Computed values

Within r²SCAN+rVV10, EuSb₂F₁₂ (space group C2) is found to have a 5d orbital population per Eu atom (occupied states) of 0.6, an occupied Eu 5d band centre relative to E_F of -8.09 eV, an occupied Eu 4f band centre relative to E_F of -0.12 eV, a 5s orbital population per Sb atom (occupied states) of 0.7 and an occupied Sb 5s band centre relative to E_F of -12.41 eV. Within r²SCAN, PdPt₂Ge (space group Fmmm) is found to have a 4p orbital population per Ge atom (occupied states) of 2.6 and an occupied Ge 4p band centre relative to E_F of -5.30 eV. HfCu₂Te₂S (space group C2/m) was studied in r²SCAN, where its 3d orbital population per Cu atom (occupied states) equals 9.8, its centroid of the occupied Cu 3d PDOS (E_VBM = 0) equals -3.02 eV, its 5d orbital population per Hf atom (occupied states) equals 2.9, its 5s orbital population per Te atom (occupied states) equals 1.8, its centroid of the occupied Te 5s PDOS (E_VBM = 0) equals -11.84 eV and its 5p orbital population per Te atom (occupied states) equals 4.5. Within r²SCAN+rVV10, YKRb₂Br₆ (space group P2₁/c) is found to have a 4p orbital population per Rb atom (occupied states) of 6.0, a centroid of the occupied Rb 4p PDOS (E_VBM = 0) of -8.77 eV, a 3p orbital population per K atom (occupied states) of 6.0, a centroid of the occupied K 3p PDOS (E_VBM = 0) of -11.49 eV, a 4d orbital population per Y atom (occupied states) of 1.7 and a 4p orbital population per Br atom (occupied states) of 5.6. LiTlI₄O₁₂ (space group P1̄) was studied in r²SCAN+rVV10, where its 2p orbital population per O atom (occupied states) equals 4.9 and its centroid of the occupied O 2p PDOS (E_VBM = 0) equals -2.33 eV. Within r²SCAN, Sc3Pd12Bi (space group P4/mmm) is found to have a 6p orbital population per Bi atom (occupied states) of 2.9 and an occupied Bi 6p band centre relative to E_F of -4.67 eV. Sc6Ge2SiTe3 (space group C2/m) was studied in r²SCAN, where its 3p orbital population per Si atom (occupied states) equals 3.4, its occupied Si 3p band centre relative to E_F equals -1.64 eV, its 5s orbital population per Te atom (occupied states) equals 1.7, its occupied Te 5s band centre relative to E_F equals -11.85 eV, its 5p orbital population per Te atom (occupied states) equals 4.7 and its occupied Te 5p band centre relative to E_F equals -3.46 eV. Ga₂ZnRh (space group Cmcm) was studied in r²SCAN, where its 4d orbital population per Rh atom (occupied states) equals 8.5, its occupied Rh 4d band centre relative to E_F equals -2.80 eV, its 3d orbital population per Zn atom (occupied states) equals 10, its occupied Zn 3d band centre relative to E_F equals -7.38 eV, its 4s orbital population per Ga atom (occupied states) equals 1.1 and its occupied Ga 4s band centre relative to E_F equals -6.57 eV. Within r²SCAN, Zr2Ti2In (space group I4/mmm) is found to have a 4d orbital population per Zr atom (occupied states) of 3.2, an occupied Zr 4d band centre relative to E_F of -1.42 eV, a 3d orbital population per Ti atom (occupied states) of 2.8, an occupied Ti 3d band centre relative to E_F of -1.14 eV, a 5s orbital population per In atom (occupied states) of 1.1 and an occupied In 5s band centre relative to E_F of -6.08 eV. Ba2MgB6O12 (space group R-3) was studied in r²SCAN, where its 5p orbital population per Ba atom (occupied states) equals 5.9, its centroid of the occupied Ba 5p PDOS (E_VBM = 0) equals -10.06 eV, its 2p orbital population per B atom (occupied states) equals 1.1, its centroid of the occupied B 2p PDOS (E_VBM = 0) equals -4.84 eV, its 2p orbital population per O atom (occupied states) equals 5.0 and its centroid of the occupied O 2p PDOS (E_VBM = 0) equals -2.75 eV. Within r²SCAN, IrNaK₂O₄ (space group I4̄) is found to have a 3p orbital population per K atom (occupied states) of 5.9, a centroid of the occupied K 3p PDOS (E_VBM = 0) of -12.89 eV, a 5d orbital population per Ir atom (occupied states) of 6.4, a centroid of the occupied Ir 5d PDOS (E_VBM = 0) of -4.33 eV, a 2p orbital population per O atom (occupied states) of 4.9 and a centroid of the occupied O 2p PDOS (E_VBM = 0) of -2.98 eV. Sc3RuC4 (space group Immm) was studied in r²SCAN, where its 3d orbital population per Sc atom (occupied states) equals 1.8, its occupied Sc 3d band centre relative to E_F equals -3.25 eV, its 4d orbital population per Ru atom (occupied states) equals 7.1, its occupied Ru 4d band centre relative to E_F equals -2.95 eV, its 2p orbital population per C atom (occupied states) equals 3.3 and its occupied C 2p band centre relative to E_F equals -4.75 eV. In₄Pd₂IrBa (space group R3̄m) was studied in r²SCAN, where its 5p orbital population per Ba atom (occupied states) equals 5.9, its occupied Ba 5p band centre relative to E_F equals -13.88 eV, its 5d orbital population per Ir atom (occupied states) equals 8.2, its occupied Ir 5d band centre relative to E_F equals -2.39 eV, its 4d orbital population per Pd atom (occupied states) equals 9.4 and its occupied Pd 4d band centre relative to E_F equals -3.07 eV. Within r²SCAN+rVV10, KBiHgBr6 (space group P312) is found to have a 3p orbital population per K atom (occupied states) of 6.0, a centroid of the occupied K 3p PDOS (E_VBM = 0) of -11.94 eV, a 6s orbital population per Bi atom (occupied states) of 2.0, a centroid of the occupied Bi 6s PDOS (E_VBM = 0) of -9.14 eV, a 6p orbital population per Bi atom (occupied states) of 2.0 and a 5d orbital population per Hg atom (occupied states) of 10. Within r²SCAN, Tl₂EuSr (space group P4/mmm) is found to have a 6p orbital population per Tl atom (occupied states) of 2.3 and an occupied Tl 6p band centre relative to E_F of -1.32 eV. CoSn3 (space group I41/acd) was studied in r²SCAN, where its 3d orbital population per Co atom (occupied states) equals 8.0, its occupied Co 3d band centre relative to E_F equals -1.82 eV, its 5s orbital population per Sn atom (occupied states) equals 1.5, its occupied Sn 5s band centre relative to E_F equals -7.22 eV, its 5p orbital population per Sn atom (occupied states) equals 2.5 and its occupied Sn 5p band centre relative to E_F equals -3.63 eV. Ba2PdAu6Si (space group R-3m) was studied in r²SCAN, where its 3p orbital population per Si atom (occupied states) equals 3.3 and its occupied Si 3p band centre relative to E_F equals -4.38 eV. CoBaN₃ (space group C2/m) was studied in r²SCAN, where its 5p orbital population per Ba atom (occupied states) equals 6.0, its centroid of the occupied Ba 5p PDOS (E_VBM = 0) equals -13.24 eV, its 3d orbital population per Co atom (occupied states) equals 7.4, its centroid of the occupied Co 3d PDOS (E_VBM = 0) equals -2.75 eV, its 2p orbital population per N atom (occupied states) equals 3.6 and its centroid of the occupied N 2p PDOS (E_VBM = 0) equals -5.44 eV. Within r²SCAN+U, PuUO₅ (space group C2/c) is found to have a 5f orbital population per Pu atom (occupied states) of 4.8, a centroid of the occupied Pu 5f PDOS (E_VBM = 0) of -1.38 eV, a 2p orbital population per O atom (occupied states) of 4.5 and a centroid of the occupied O 2p PDOS (E_VBM = 0) of -2.94 eV. Within r²SCAN, Rh₆HfY₅ (space group Immm) is found to have a 4d orbital population per Y atom (occupied states) of 2.0, an occupied Y 4d band centre relative to E_F of -2.68 eV, a 5d orbital population per Hf atom (occupied states) of 2.7, an occupied Hf 5d band centre relative to E_F of -2.92 eV, a 4d orbital population per Rh atom (occupied states) of 8.4 and an occupied Rh 4d band centre relative to E_F of -2.67 eV. Within r²SCAN, GdUIr2 (space group P21/m) is found to have a 5d orbital population per Gd atom (occupied states) of 2.0, an occupied Gd 5d band centre relative to E_F of -2.54 eV, a 4f orbital population per Gd atom (occupied states) of 7.1, an occupied Gd 4f band centre relative to E_F of -5.02 eV, a 6d orbital population per U atom (occupied states) of 2.9 and an occupied U 6d band centre relative to E_F of -3.25 eV. Within r²SCAN+U, MnFe₇P₈O₃₂ (space group Pm) is found to have a 2p orbital population per O atom (occupied states) of 5.1 and a centroid of the occupied O 2p PDOS (E_VBM = 0) of -3.14 eV. Sn₂RuHf₆ (space group P6̄2m) was studied in r²SCAN, where its 5d orbital population per Hf atom (occupied states) equals 3.0, its occupied Hf 5d band centre relative to E_F equals -1.82 eV, its 4d orbital population per Ru atom (occupied states) equals 7.3, its occupied Ru 4d band centre relative to E_F equals -2.79 eV, its 5s orbital population per Sn atom (occupied states) equals 1.3 and its occupied Sn 5s band centre relative to E_F equals -8.13 eV. Within r²SCAN+rVV10, Hg₂KCl₅ (space group Cmcm) is found to have a 3p orbital population per K atom (occupied states) of 6.0, a centroid of the occupied K 3p PDOS (E_VBM = 0) of -11.85 eV, a 5d orbital population per Hg atom (occupied states) of 10, a centroid of the occupied Hg 5d PDOS (E_VBM = 0) of -5.30 eV, a 3p orbital population per Cl atom (occupied states) of 5.6 and a centroid of the occupied Cl 3p PDOS (E_VBM = 0) of -1.64 eV. Zr3Pd2Zn9 (space group Immm) was studied in r²SCAN, where its 4d orbital population per Zr atom (occupied states) equals 3.6, its occupied Zr 4d band centre relative to E_F equals -1.83 eV, its 4d orbital population per Pd atom (occupied states) equals 9.4, its occupied Pd 4d band centre relative to E_F equals -3.46 eV, its 3d orbital population per Zn atom (occupied states) equals 9.9 and its occupied Zn 3d band centre relative to E_F equals -7.44 eV. VBaTlO₄ (space group Pnma) was studied in r²SCAN, where its 3d orbital population per V atom (occupied states) equals 3.0, its centroid of the occupied V 3d PDOS (E_VBM = 0) equals -2.83 eV, its 2p orbital population per O atom (occupied states) equals 4.9 and its centroid of the occupied O 2p PDOS (E_VBM = 0) equals -1.80 eV. Within r²SCAN, TiV2AuN (space group P4/mmm) is found to have a 2p orbital population per N atom (occupied states) of 4.2 and an occupied N 2p band centre relative to E_F of -5.76 eV. Pb₃Cu₃P₄O₁₆ (space group C2/c) was studied in r²SCAN+U, where its 3p orbital population per P atom (occupied states) equals 1.1, its centroid of the occupied P 3p PDOS (E_VBM = 0) equals -5.23 eV, its 2p orbital population per O atom (occupied states) equals 5.0 and its centroid of the occupied O 2p PDOS (E_VBM = 0) equals -3.10 eV. Within r²SCAN+rVV10, Fr₄Sb₂Se₅ (space group Cm) is found to have a 5s orbital population per Sb atom (occupied states) of 1.7, a centroid of the occupied Sb 5s PDOS (E_VBM = 0) of -8.51 eV, a 5p orbital population per Sb atom (occupied states) of 2.7, a 4p orbital population per Se atom (occupied states) of 4.9 and a centroid of the occupied Se 4p PDOS (E_VBM = 0) of -1.26 eV. Al₅Mn₃ (space group I4/mmm) was studied in r²SCAN, where its 3d orbital population per Mn atom (occupied states) equals 5.9, its occupied Mn 3d band centre relative to E_F equals -2.53 eV, its 3p orbital population per Al atom (occupied states) equals 2.4 and its occupied Al 3p band centre relative to E_F equals -4.21 eV. Within r²SCAN, RuFeSb₄ (space group P2/m) is found to have a 5p orbital population per Sb atom (occupied states) of 3.3 and an occupied Sb 5p band centre relative to E_F of -3.32 eV. Within r²SCAN, Zn₅Co₂Y (space group Immm) is found to have a 4d orbital population per Y atom (occupied states) of 2.6, an occupied Y 4d band centre relative to E_F of -1.98 eV, a 3d orbital population per Co atom (occupied states) of 8.0, an occupied Co 3d band centre relative to E_F of -2.07 eV, a 3d orbital population per Zn atom (occupied states) of 10 and an occupied Zn 3d band centre relative to E_F of -7.41 eV.